Simulation summary

crystal, space group, system, functional, remark, result
amorphous C61B24N15 at 3.048 g/cm³, -, -, r2SCAN+rVV10, a learned potential made the glass; the glass is under strong stress, pressure P 13.8 GPa
NiGdSi₂, Cmcm, 155Gd Mössbauer spectrum, r²SCAN, -, Gd IS (vs. SmPd₃ source) 0.57 mm/s; Mössbauer quadrupole coupling of gadolinium 2.88 mm/s; zz component of the Gd electric-field-gradient tensor in its principal axis system 6.55 ×10²¹ V/m²; gadolinium electric field gradient (EFG) asymmetry parameter 0.40
Rb₂N₂Se, C2/c, -, r2SCAN+rVV10, -, energy above the convex hull 0.0 meV per atom; cohesive energy 3.59 eV/atom; theoretical density 3.50 g/cc
BiSnAu₂, P-6m2, -, GGA-PBEsol, -, average Fermi velocity 8.285 10⁵ m/s; relative total energy (Cm phase taken as zero) 16.33 meV per atom